Within r2SCAN, VSbO₄ (I4₁md) (300 K) is found to have an upper cut-off frequency enclosing 50% of the integrated spectral thermal conductivity κ(ω) of 89 1/cm and an upper cut-off frequency enclosing 90% of the integrated spectral thermal conductivity κ(ω) of 210 1/cm. Within r2SCAN, tau7-Al₃Fe₂Si₃ (300 K) is found to have an upper cut-off frequency enclosing 50% of the integrated spectral thermal conductivity κ(ω) of 55 1/cm and an upper cut-off frequency enclosing 90% of the integrated spectral thermal conductivity κ(ω) of 181 1/cm.